DFT results

r²SCAN+rVV10 run on La₄PNSe₂ (space group #10) finished: mean Bader effective charge Q_B of La = 1.62 e, mean Bader effective charge Q_B of P = -1.84 e, mean Bader effective charge Q_B of N = -1.87 e, mean Bader effective charge Q_B of Se = -1.39 e
BEEF-vdW run on VCrB₂ (space group #12), 4:4 superlattice (remark: doubtful: it includes the strain energy of another functional's geometry) finished: E_form = -0.68 eV/atom
r²SCAN+rVV10 run on KBaHgSb(110) slab (space group #216), 5.8 Å thick finished: E_surf = 0.44 J/m2
r²SCAN+rVV10 run on Ag3(CO3)2 (space group P-1) finished: C11 = 48.4 GPa, C12 = 35.2 GPa, C13 = 32.6 GPa, C22 = 59.6 GPa, C23 = 55.8 GPa, C33 = 161 GPa
DFT (r2SCAN) run on Ti₄Nb₃Mo₂(010) slab (space group #2) finished: WF = 4.51 eV
HSEsol run on Pb₂PtHfSn₂O₁₂ (space group #13) finished: E_form = -1.55 eV/atom
r²SCAN+rVV10 run on Au₃TaTe₄ (space group #215) finished: theoretical density = 8.88 g/cm^3, decomposition energy (negative if stable) = 8 meV atom⁻¹, cohesive energy (E_coh) = 3.92 eV/atom
PBEsol+DMFT at 600 K with a fixed double counting run on CrNiP (space group #62) finished: spectral weight on magnetic ions normalised to the total at the poorer edge of the DMFT energy gap, assigned 0 if there is no gap or a broad band sets it = 0.00 %
DFT (r2SCAN) run on TiTa₆C₃S₆ (space group #12) finished: theoretical band gap with SOC = 0.00 eV
r²SCAN+rVV10 run on monolayer PtS₂ on a Mg (0001) electrode (remark: the sheet didn't stay whole) finished: unrelaxed work of separation W_sep = 1.318 J/m2, interlayer distance = 2.097 Å, work function Φ of the contact = 3.740 eV
DFT (r2SCAN) run on HfTaMn (space group I4mm) finished: bare conduction-electron plasma energy E_p = 4.77 eV, minimum Drude plasma frequency over polarization directions = 3.85 eV, lowest plasmon energy = 20.52 eV, solar absorptance of an opaque sample = 43 %, visible light transmittance of a 10 nm film = 16 %, spectral extent of optical hyperbolicity = 0.00 eV
r²SCAN with HSE06 band edges run on 10H-silicon carbide (space group #156), N atom occupying a C lattice site, Wyckoff 1a (0, 0, 0.68), at the chemical potential limit that most favors the defect finished: E_form (E_F at midgap) = 0.18 eV
DFT (r2SCAN) run on SrCa₂LaIn₄ (space group #166) finished: Sr 4d PDOS at E_F (states/eV/Sr atom) = 0.28, Ca 3d PDOS at E_F (states/eV/Ca atom) = 0.45, La 5d PDOS at E_F (states/eV/La atom) = 0.74, La 4f PDOS at E_F (states/eV/La atom) = 0.15, In 5s PDOS at E_F (states/eV/In atom) = 0.041, In 5p PDOS at E_F (states/eV/In atom) = 0.54
DFT (r2SCAN) run on CrRh₂Te₄ (space group #12) finished: net spin moment = 0.00 μB/atom
DFT (r2SCAN) run on BaCu₃S₃ (space group #223) finished: intensity reflection coefficient at 450 nm = 27 %, intensity reflection coefficient at 550 nm = 18 %, intensity reflection coefficient at 633 nm = 13 %, intensity reflection coefficient at 650 nm = 12 %
DFT (r2SCAN) run on BaMgPt (space group #129) finished: CIELAB lightness = 75, color coordinate a* = 7, b* (CIELAB color) = 7, C* = 10
DFT (r2SCAN) run on Sr₃Al₂VO₉ (space group #164) finished: resistivity–mean free path product along the worst axis = 503 ×10⁻¹⁶ Ω m²
SCAN run on Hf₅Zr₂C₇ (space group #139), N atom occupying a C lattice site (next to 2 Hf and 4 Zr), N doping level: 14.3% finished: electronic density of states near the Fermi level (within about 0.4 eV) = 0.133 states/eV per atom
SevenNet-0 (machine-learned potential) run on Ba₂Ir₂Zn (space group #166) (remark: doubtful: it relaxed to a cell whose proportions differ from the given one's by over 8%) finished: lowest optical phonon frequency at Γ (imaginary shown as negative) = 35.68 cm-1
DFT (r2SCAN) run on CaCuGa₅ (space group #123) finished: calcium electric field gradient (V_zz) = 0.25 ×10²¹ V/m², (V_xx − V_yy)/V_zz at the Ca site = 0.00, magnitude of C_Q(Ca) = 0.244 MHz, highest Ca NQR frequency = 0.052 MHz, copper electric field gradient (V_zz) = -0.32 ×10²¹ V/m², (V_xx − V_yy)/V_zz at the Cu site = 0.00
r²SCAN+rVV10 run on GeTe (111) (Fm3̄m)/CaAgP (101̄0) (P6̄2m) interface finished: interfacial work of separation = 1.29 J/m2, minimum atom–atom distance between film and substrate = 2.55 Å, interface dipole Δ = 1.78 eV
DFT (r2SCAN) run on Rb₂PbZnF₆ (space group #225), at 7.5 GPa finished: static dielectric constant = 10.8
DFT (r2SCAN) run on rubidium triiodide (space group #62), Ca atom occupying a Rb lattice site, 1-in-8 replacement finished: ΔE_sub = -0.55 eV
DFT (r2SCAN) run on Ca3MgPd8 (space group R3m) finished: E_form = -0.64 eV/atom
DFT (r2SCAN) run on Ca₂Mg₅Si₈O₂₂(OH)₂ (space group #12) finished: Ca rms displacement from equilibrium along a, ⟨u_a²⟩^(1/2), at 298 K = 0.087 Å, RMS atomic displacement (Ca, b axis, 298 K) = 0.077 Å, u_rms of Ca along c at 298 K = 0.085 Å, Mg rms displacement from equilibrium along a, ⟨u_a²⟩^(1/2), at 298 K = 0.076 Å, RMS atomic displacement (Mg, b axis, 298 K) = 0.070 Å, u_rms of Mg along c at 298 K = 0.068 Å
r²SCAN+rVV10 run on La₂O₂S (0001) (P3̄m1)/Ac₂O₃ (0001) (P3̄m1) interface finished: interfacial work of separation = 2.08 J/m2, minimum atom–atom distance between film and substrate = 2.42 Å, interface dipole Δ = 0.318 eV
hybrid DFT (HSE06) run on Zr₅Ti₇O₂₄ (space group #7), Ti-site vacancy, Wyckoff site 2a, x = 0.35, y = 0.08, z = 0.75 finished: (4+/3+) CTL above the VBM = 0.67 eV, (4+/3+) CTL below the CBM = 4.17 eV, (+/0) CTL above the VBM = 1.52 eV, (+/0) CTL below the CBM = 3.32 eV, (0/4−) CTL above the VBM = 1.94 eV, (0/4−) CTL below the CBM = 2.89 eV
AK13 run on Na₂ScInCl₆ (space group #146), in the unit cell of Na₂ScInBr₆ finished: direction-averaged optical dielectric constant = 2.496, long-wavelength index of refraction (isotropic average) = 1.580, refractive index difference n_e − n_o = -0.027
DFT (r2SCAN) run on Nb₆MoRu₅ (space group #71) finished: imaginary part of the dielectric constant due to interband transitions at 0.5 eV = 115, imaginary part of the dielectric constant due to interband transitions at 0.75 eV = 65, imaginary part of the dielectric constant due to interband transitions at 1 eV = 40, imaginary part of the dielectric constant due to interband transitions at 1.25 eV = 31, imaginary part of the dielectric constant due to interband transitions at 1.5 eV = 29, imaginary part of the dielectric constant due to interband transitions at 2 eV = 34
DFT (r2SCAN) run on Na₂LiAlP₂ (space group #64) finished: Na rms displacement from equilibrium along a, ⟨u_a²⟩^(1/2), at 298 K = 0.146 Å, RMS atomic displacement (Na, b axis, 298 K) = 0.122 Å, u_rms of Na along c at 298 K = 0.144 Å, Li rms displacement from equilibrium along a, ⟨u_a²⟩^(1/2), at 298 K = 0.110 Å, RMS atomic displacement (Li, b axis, 298 K) = 0.127 Å, u_rms of Li along c at 298 K = 0.110 Å
r²SCAN+rVV10 run on Tl₂ZnSnCl₆ (space group #1) finished: mean atomic volume = 28.5 Å3/atom
r²SCAN+rVV10 run on Au₂SeCl₂ (space group #2) finished: mean Bader effective charge Q_B of Au = 0.35 e, mean Bader effective charge Q_B of Se = 0.12 e, mean Bader effective charge Q_B of Cl = -0.41 e